First-principles data

With LDA, we obtain for Au<sub>5</sub>Sr (space group P6/mmm) (in the SrPt<sub>5</sub> lattice) a lowest optical phonon frequency at Γ (imaginary shown as negative) of -38.25 cm-1.
With rVV10, we obtain for GaInSSe (space group P6<sub>3</sub>mc) (shear strain of +0.75% between the [1-100] and [0001] directions) a lowest optical phonon frequency at Γ (imaginary shown as negative) of 17.37 cm-1.
Calculations on Sc2SiTe (space group R-3m) with PET-OMat-S (machine-learned potential) yield a lowest optical phonon frequency at Γ (imaginary shown as negative) of 132.6 cm-1.
With PBEsol, we obtain for Cd<sub>4</sub>S<sub>6</sub>SeZn<sub>3</sub> (space group R3m) (2 GPa) a lowest optical phonon frequency at Γ (imaginary shown as negative) of 23.06 cm-1.
With HISS+SOC, we obtain for HgMg<sub>2</sub>S<sub>2</sub>Se (space group R3m) a lowest optical phonon frequency at Γ (imaginary shown as negative) of 41.16 cm-1.
With PBEsol, we obtain for AlIn<sub>2</sub>N<sub>3</sub> (space group P-3m1) (3 GPa) a lowest optical phonon frequency at Γ (imaginary shown as negative) of 116.8 cm-1, a Tr(κ<sub>L</sub>)/3 at 300 K of 9.859 W m-1 K-1, a 300 K lattice thermal conductivity (LTC) transverse to the c axis of 9.465 W m-1 K-1, a phonon thermal conductivity along the c-axis at 300 K of 10.65 W m-1 K-1 and an isotopically pure lattice thermal conductivity κ<sub>pure</sub> at 300 K, averaged over x, y and z of 9.868 W m-1 K-1.
With PBEsol, we obtain for Pt<sub>2</sub>ReTi<sub>3</sub> (space group P4/mmm) a lowest optical phonon frequency at Γ (imaginary shown as negative) of 80.07 cm-1.
With r2SCAN, we obtain for La3In2 (space group Immm) (-3.6% biaxial strain in the (010) plane) a lowest optical phonon frequency at Γ (imaginary shown as negative) of -41.36 cm-1.
With r2SCAN+D4, we obtain for AlBGa<sub>2</sub>P<sub>4</sub> (space group Amm2) (uniaxially strained by -3% along [010]) a lowest optical phonon frequency at Γ (imaginary shown as negative) of 85.03 cm-1.
With MACE-MPA-0 (machine-learned potential), we obtain for spinel CdIn2O4 (space group Fd-3m) (+2.4% biaxial strain in the (111) plane, other dimensions held) a lowest optical phonon frequency at Γ (imaginary shown as negative) of 77.22 cm-1.
With LDA, we obtain for AgC<sub>4</sub>InN<sub>4</sub> (space group P-43m) (6 GPa) a lowest optical phonon frequency at Γ (imaginary shown as negative) of -110.2 cm-1, an average ε<sub>∞</sub> of 2.628, an orientationally averaged refractive index in the long-wavelength limit of 1.621 and a Δn (n<sub>e</sub> − n<sub>o</sub>) of 0.000.
Calculations on Cu<sub>2</sub>MgSrZn<sub>2</sub> (space group P-3m1) (in the SrMgAu<sub>2</sub>Zn<sub>2</sub> lattice) with PET-OMat-S (machine-learned potential) yield a lowest optical phonon frequency at Γ (imaginary shown as negative) of 64.14 cm-1.
Calculations on InN<sub>6</sub>Sc<sub>4</sub>Y (space group P3m1) with PBEsol yield a lowest optical phonon frequency at Γ (imaginary shown as negative) of 86.51 cm-1.
Calculations on Y6WO12 (space group R-3) (-3% biaxial strain in the (11-20) plane) with PBEsol yield a lowest optical phonon frequency at Γ (imaginary shown as negative) of 103.7 cm-1, an average ε<sub>∞</sub> of 4.673 and an orientationally averaged refractive index in the long-wavelength limit of 2.162.
Calculations on SnF4 (space group I-43m) (at 6 GPa) with PBEsol+D3(BJ) yield a lowest optical phonon frequency at Γ (imaginary shown as negative) of -155.7 cm-1.
With PET-OMAD-S (machine-learned potential), we obtain for AlBiSZn (space group R3m) a lowest optical phonon frequency at Γ (imaginary shown as negative) of 47.10 cm-1.
Calculations on Mg2BeHgZn2Te6 (space group C2) (+6.75% shear strain between [100] and [010]) with PBEsol yield a lowest optical phonon frequency at Γ (imaginary shown as negative) of 33.17 cm-1.
With PBEsol, we obtain for Y5RuAl4 (space group P4/mmm) a lowest optical phonon frequency at Γ (imaginary shown as negative) of 60.96 cm-1, a ρ<sub>ph</sub>(300 K) in the ab plane of 27.55 uOhm cm, a phonon-limited electrical resistivity ρ<sub>c</sub> at 300 K of 40.93 uOhm cm, an electron-phonon interaction constant lambda of 0.220 and an electron mean free path (EMFP) at 300 K of 9.947 nm.
With rev-vdW-DF2, we obtain for Hf<sub>2</sub>Se<sub>6</sub>Sn (space group P-3m1) a lowest optical phonon frequency at Γ (imaginary shown as negative) of -26.41 cm-1.
With PET-MAD-S 1.6+D3(BJ) (machine-learned potential), we obtain for BiCdF<sub>8</sub>Sb (space group Cm) (in the MgBiSbF<sub>8</sub> lattice) a lowest optical phonon frequency at Γ (imaginary shown as negative) of 37.67 cm-1.
Calculations on O<sub>6</sub>Ru<sub>2</sub>Sr (space group P6<sub>3</sub>/mcm) with N12 yield a lowest optical phonon frequency at Γ (imaginary shown as negative) of 41.98 cm-1.
Calculations on Ag<sub>2</sub>Br<sub>2</sub>HgI<sub>2</sub> (space group P1) with GFN1-xTB (tight binding) yield a lowest optical phonon frequency at Γ (imaginary shown as negative) of 37.66 cm-1.
Calculations on BiCd<sub>3</sub>ClI<sub>2</sub> (space group Pm) with HSE06 yield a lowest optical phonon frequency at Γ (imaginary shown as negative) of 13.69 cm-1.
With EAM (force field), we obtain for Au<sub>2</sub>Pt<sub>3</sub> (space group R-3m) (shear strain of +4.5% between the [11-20] and [0001] directions) a lowest optical phonon frequency at Γ (imaginary shown as negative) of 32.33 cm-1.
With SevenNet-0 (machine-learned potential), we obtain for magnesium gallium selenide (space group Cmcm) a lowest optical phonon frequency at Γ (imaginary shown as negative) of -108.3 cm-1.
Calculations on AlPtSr<sub>2</sub> (space group R3m) (uniaxially strained by -2% along [11-20]) with PBEsol yield a lowest optical phonon frequency at Γ (imaginary shown as negative) of 67.52 cm-1.
With SevenNet-0 (machine-learned potential), we obtain for Ir<sub>2</sub>O<sub>6</sub>Sr (space group P-31m) (shear strain of +5.4% between the [11-20] and [1-100] directions) a lowest optical phonon frequency at Γ (imaginary shown as negative) of 91.09 cm-1.
With r2SCAN, we obtain for Al<sub>2</sub>NP (space group P3m1) a lowest optical phonon frequency at Γ (imaginary shown as negative) of 71.67 cm-1.
Calculations on BaFScSi (space group P4/nmm) (+1.5% biaxial strain parallel to (100), zero out-of-plane strain) with HISS yield a lowest optical phonon frequency at Γ (imaginary shown as negative) of 53.85 cm-1.
With r2SCAN, we obtain for B<sub>2</sub>FeInO<sub>6</sub> (space group R-3) (uniaxial [11-20] strain of +2%, laterally clamped) (remark: not the ground state) a lowest optical phonon frequency at Γ (imaginary shown as negative) of 174.5 cm-1.
With r2SCAN, we obtain for Mg<sub>5</sub>Y (space group Cmmm) (shear strain of +2.4% between the [001] and [100] directions) a lowest optical phonon frequency at Γ (imaginary shown as negative) of 139.2 cm-1.
With r2SCAN, we obtain for BeBrCl<sub>2</sub>Cs (space group Cc) a lowest optical phonon frequency at Γ (imaginary shown as negative) of 32.54 cm-1, an average ε<sub>∞</sub> of 2.555 and an orientationally averaged refractive index in the long-wavelength limit of 1.599.